DFT results

crystal; space group; theory; remark; result
Sc2CoRu; Fm-3m; DFT-r2SCAN; -; "volume of the conventional unit cell (16 atoms) 255.8 Å³; volume per atom 15.99 Å³"
TaNbO5; I4mm; PET-OMat-S+D3(BJ) (machine-learned potential); -; "conventional cell volume 270.6 Å³; number of formula units Z 2"
CsBaSb; P4/nmm; DFT (LDA); -; "conventional cell volume 284.5 Å³; number of atoms in the cell 6; volume per atom 47.41 Å³"
CdRhF6; R-3; DFT-PBEsol; -; "unit cell volume (hexagonal axes) 331.2 Å³; number of atoms in the cell 24; volume per atom 13.80 Å³"
Al2Ni; P-3m1; EAM (force field); doubtful: it relaxed to a cell whose proportions differ from the given one's by over 8%; "unit-cell volume 44.54 Å³; number of atoms in the cell 3"
ZnInGa; P4/nmm; PET-MAD-S 1.6 (machine-learned potential); -; conventional cell volume (6 atoms) 117.1 Å³
IrNi2Ge4; R-3m; BEEF-vdW; -; volume of the conventional unit cell (hexagonal axes, Z = 3) 333.6 Å³
PbZn4SSe4; R3m; vdW-DF3-opt1; -; "conventional cell volume (hexagonal axes) 726.2 Å³; number of formula units Z 3"